crystal; space group; system; theory; remark; result; experiment
SnCdCu2Te3Se; #8; -; r²SCAN+rVV10; -; "F_vib(50 K) 21 meV/atom; F_vib(100 K) 14 meV/atom; F_vib(200 K) -14 meV/atom; F_vib(298 K) -53 meV/atom; F_vib(600 K) -217 meV/atom; F_vib(1000 K) -494 meV/atom"; -
zinc-blende CdSe; -; -; r²SCAN+rVV10; -; net magnetic moment μ 0.00 μ_B/atom; -
Cs2Zn3S4; Ibam; -; r²SCAN+rVV10; -; "avg. Bader charge (Cs) 0.81 e; avg. Bader charge (Zn) 0.92 e; avg. Bader charge (S) -1.10 e"; -
Al2CuCo3; #99; ε_biax = -3% in the (001) plane; DFT-PBEsol; -; lowest zone-center optical phonon frequency (negative if imaginary) 135.4 cm^-1; -
CoCa2F7; #62; -; hybrid DFT (HSE06); -; calculated VBM–CBM gap 4.38 eV; -
SrAu2SnS4; I222; -; r²SCAN+rVV10; has imaginary modes; "frequency of the most unstable phonon mode -30 cm^-1; max. phonon frequency 355 cm^-1; frequency of the uppermost LO branch as q → 0 355 cm^-1"; -
La3CaS4; #65; -; DFT (r2SCAN); -; "ε_2 at 3 eV excluding the intraband (Drude) term 1.5; ε_2 at 5 eV excluding the intraband (Drude) term 3.7"; -
Mn2VLa; #14; -; DFT (r2SCAN); -; net magnetic moment μ 0.00 μ_B/atom; -
Bi2ZnBa2; #72; Zn-on-Bi antisite; r²SCAN+rVV10 with HSE06 band edges; -; "zero-phonon line for electron capture in charge state +1 0.29 eV; reorganization energy for electron capture by the q = +1 defect 0.17 eV; average phonon energy for electron capture in charge state +1 11 meV; lower-bound Huang-Rhys factor for capture of an electron by the defect with charge +1 15.2; classical ΔE_b for nonradiative electron capture at charge +1 0.02 eV"; -
V2B3; Cmcm; -; DFT (r2SCAN); -; "RMS atomic displacement (V, a axis, 298 K) 0.046 Å; rms displacement u_rms of V along [010] at T = 298 K 0.046 Å; rms thermal displacement of V atoms parallel to c at 298 K 0.047 Å; RMS atomic displacement (B, a axis, 298 K) 0.061 Å; rms displacement u_rms of B along [010] at T = 298 K 0.055 Å; rms thermal displacement of B atoms parallel to c at 298 K 0.053 Å"; -
InYBa2Se5; #36; -; r²SCAN+rVV10; -; "one-dimensional rms displacement of Ba atoms at 0 K 0.041 Å; one-dimensional rms displacement of Y atoms at 0 K 0.041 Å; one-dimensional rms displacement of In atoms at 0 K 0.042 Å; one-dimensional rms displacement of Se atoms at 0 K 0.045 Å"; -
Ba2GeS4; #40; -; r²SCAN+rVV10; -; "DOS effective mass m_d* of the conduction band 0.64 m0; electron effective density of states (Nc) at room temperature 1.3e+19 cm⁻³; energy separation to the next conduction band 0.34 eV; hole mass 1.6 m0; valence-band density-of-states effective mass 1.6 m0; effective density of states for holes at room temperature 5.3e+19 cm⁻³"; -
V4SrO10; #2; vanadium-site Pd (site 2 of 4), 1-in-8 replacement; r²SCAN+D3(BJ)-ATM; -; "M_tot per cell 3 μ_B; highest spin moment of any atom 0.627 μ_B"; -
Ir8Cr; #139; -; DFT (r2SCAN); -; "NN Ir–Ir separation 2.65 Å; nearest-neighbour bond length d(Cr–Ir) 2.68 Å"; -
CrIr3; R-3m; -; BLYP; -; "mean density of states in a window of roughly ±0.4 eV centred on E_F 0.787 states/eV per atom; spin polarization near E_F 35.38 %; highest spin moment of any atom 1.708 μ_B"; -
36H-SiC; -; ε_biax = -2.25% in the (0001) plane; DFT-PBEsol; -; calculated VBM–CBM gap 1.59 eV; unstrained SiC (6H, P63mc): band gap 3.02 eV
Fm-3m VN(100) on I41/amd Zr9S2(110); -; -; r²SCAN+rVV10; -; "ideal work of separation (W_sep) 3.11 J m⁻²; closest atomic contact across the interface 2.05 Å; work function difference (VN minus Zr9S2) 0.20 eV"; -
Cu2Mg2Ba3P4; #164; -; PET-MAD-S 1.6 (machine-learned potential); without LO-TO splitting; ω_max(Γ) 330 cm^-1; -
amorphous As35Ge13Se52; -; -; DFT (r2SCAN); a learned potential made the glass; static relative permittivity ε_r 10.887; -
V3Al; P4/mmm; -2.4% biaxial strain in the (100) plane; hybrid DFT (HSE06); without LO-TO splitting; ω_max(Γ) 355 cm^-1; -
TiVSiC3; #156; [11-20]–[1-100] shear strain: +1.2%; DFT-PBEsol; -; lowest zone-center optical phonon frequency (negative if imaginary) 96.63 cm^-1; -
AlAg2Pd2; #139; -; DFT (r2SCAN); -; (ρλ)_max (worst transport axis) 13.9 ×10⁻¹⁶ Ω m²; -
(010)-oriented Ga4N2PAs surface; #8; 7.1 Å thick film; DFT (LDA); -; calculated lowest direct band-gap energy E_dir 0.837 eV; -
C15H15NO2; #2; -; r²SCAN+rVV10; -; "V_zz at the N nucleus 3.45 ×10²¹ V/m²; electric field gradient asymmetry η at the nitrogen nucleus 0.70; magnitude of the N quadrupole coupling constant 1.70 MHz; N NQR frequency ν_NQR (highest line) 1.58 MHz"; -